Calculated properties

crystal, space group, system, method, remark, result
CuOSSc, "R-3m, #166", -, r²SCAN, -, volume 13.6 Å³ per atom
CsO6Se2Tl3, "P-3, #147", -, r²SCAN, -, bulk over shear modulus 4.16; longitudinal sound speed 2.36 km/s; transverse sound speed 1.01 km/s; mean sound speed 1.14 km/s; Debye temperature 122 K; minimum lattice thermal conductivity 0.31 W/(m K)
Ag2Pd6S, "Fm-3m, #225", -, r²SCAN, -, absorption of a small sphere in water (400 to 700 nm) 16 μm²/μm³; absorption of a small sphere in water (700 to 1350 nm) 7.4 μm²/μm³
Ag2CF6MnO2, "P-1, #2", start: HSE06, G0W0@HSE06, -, band gap by G0W0 from HSE06 6.23 eV; least direct gap within one spin by G0W0 from HSE06 6.24 eV; splitting of the conduction edge between the spins by G0W0 from HSE06 0.14 eV; splitting of the valence edge between the spins by G0W0 from HSE06 0.00 eV
C2Sc2Ta, "C2/c, #15", -, "r2SCAN, harmonic", -, top of the phonon spectrum by r2SCAN 704 cm⁻¹; lowest phonon among the waves that double the cell (negative if imaginary) by r2SCAN 86 cm⁻¹; ratio of the lowest phonon gap's upper edge to its lower by r2SCAN (1 if there is no gap) 1.317
AsLaP4, "P21/m, #11", -, r2SCAN+SOC, -, valence spin splitting 0.00 meV; valence spin splitting coefficient α 0.00 eV Å; conduction spin splitting 0.00 meV; conduction spin splitting coefficient α 0.00 eV Å
Ba3Ga2O8Zr, "P-3m1, #164", -, r²SCAN, has imaginary modes, most imaginary phonon frequency -96 cm-1; highest phonon frequency 822 cm-1; highest longitudinal phonon frequency at gamma 821 cm-1
Ni5Se8, "F-43m, #216", -, r²SCAN, -, mean Bader charge (Ni) 0.48 e; mean Bader charge (Se) -0.30 e
zinc(II) selenide, -, "Zn-site Ti (Ti_{Zn}), Δμ at the growth limit of lowest defect ΔHf", r2SCAN with HSE06 band edges, -, formation energy with Fermi level in mid gap 0.86 eV
tetragonal CuO2Sr, -, +2.4% uniaxial strain parallel to [110], r²SCAN, -, mean transverse strain -0.534 %
Hf3Co3Ga, Cmcm, "neutral Hf-on-Ga antisite, 42-atom cell", vdW-DF2, -, density of states within about 0.4 eV of the Fermi level 0.842 states/eV per atom
S6SrTe3, "Cmc21, #36", -, r2SCAN+rVV10, -, energy above hull 79 meV/atom; cohesive energy 3.23 eV/atom; density 4.21 g/cm³; formation energy with spin-orbit coupling -0.432 eV/atom